With DFT (PBE), we obtain for PbSiO3 (Pm-3m) a cell volume V of 52.61 Å³ and a number of formula units Z of 1. With DFT (r2SCAN), we obtain for monoclinic La7Ga16OsO36 (Cm, #8) a cell volume V of 1526 Å³, a number of formula units Z of 2 and a volume per atom of 12.72 Å³. With rigid-ion Morse (force field), we obtain for tetragonal ordered Mg0.5Zn0.5O (I41/amd, #141) a cell volume V (16 atoms) of 148.6 Å³. Calculations on cubic LaZn (Pm-3m, #221) with DFT (PBEsol) yield a cell volume V of 50.19 Å³ and a number of atoms in the cell of 2. Calculations on tetragonal Tl2FePdF6 (P4/mmm, #123) with r²SCAN+U yield a cell volume V (Z = 1) of 152.9 Å³. Calculations on AgCuAs2Te2 (Pmn21) with DFT (PBE) yield a cell volume V (12 atoms) of 331.3 Å³. Calculations on rhombohedral manganese metastannate (MnSnO3) (R3c, #161) with DFT (PBEsol) (remark: not the ground state) yield a cell volume V (hexagonal axes, Z = 6) of 359.8 Å³. With hybrid DFT (HSE06), we obtain for tetragonal CsCo2P2 (I4/mmm, #139) a cell volume V of 192.3 Å³ and a number of atoms in the cell of 10. With DFT (PBEsol), we obtain for tetragonal CsNaTlPO4 (I-4, #82) a cell volume V of 277.2 Å³, a number of formula units Z of 2 and a volume per atom of 17.32 Å³. Calculations on tetragonal VMn7C2 (P4/mmm, #123) with DFT (LDA) (remark: doubtful) yield a cell volume V (10 atoms) of 101.3 Å³. With DFT (r2SCAN), we obtain for Rh2CuIn (Fm-3m) a cell volume V of 234.2 Å³ and a number of formula units Z of 4. With MACE-MPA-0 (machine-learned potential), we obtain for tetragonal barium titanium selenide (BaTiSe3) (P4mm, #99) a cell volume V (Z = 1) of 133.0 Å³. With DFT (PBEsol), we obtain for HfTiV2O8 (Pm) a cell volume V of 199.3 Å³ and a number of atoms in the cell of 12. With PBE+D3, we obtain for CuGaS2 (P3m1) a cell volume V of 76.36 Å³, a number of atoms in the cell of 4 and a volume per atom of 19.09 Å³. Calculations on tetragonal silver tetraiodozincate (Ag2ZnI4) (I-4, #82) with PBEsol+D3(BJ) yield a cell volume V of 442.4 Å³ and a number of atoms in the cell of 14. With DFT (PBEsol), we obtain for tetragonal Hf3Au5 (P4/mmm, #123) a cell volume V of 145.1 Å³ and a number of formula units Z of 1. With PBE+U, we obtain for trigonal Na2Co2B2O7 (P-31c, #163) a cell volume V of 334.1 Å³ and a number of atoms in the cell of 26. With DFT (r2SCAN), we obtain for tetragonal LaInGeO (P4/nmm, #129) a cell volume V of 171.4 Å³ and a number of formula units Z of 2. Calculations on AgSbTe2 (Fd-3m) with r²SCAN+rVV10 yield a cell volume V (Z = 16) of 1777 Å³ and a volume per atom of 27.77 Å³. With DFT (PBEsol), we obtain for trigonal Ca2CdO3 (P-3m1, #164) a cell volume V of 80.19 Å³ and a number of formula units Z of 1. With r²SCAN+D3(BJ)-ATM, we obtain for cubic Sr2GaNbO6 (Fm-3m, #225) a cell volume V (Z = 4) of 488.7 Å³ and a volume per atom of 12.22 Å³. With rVV10, we obtain for trigonal W4Se5Te3 (P3m1, #156) a cell volume V of 278.7 Å³ and a number of formula units Z of 1. Calculations on triclinic Tl4Nb2S11 (P-1, #2) with PBE0 yield a cell volume V (34 atoms) of 952.3 Å³. Calculations on orthorhombic RbAuO (Pnma, #62) with r²SCAN+rVV10 yield a cell volume V (Z = 4) of 308.6 Å³ and a volume per atom of 25.72 Å³.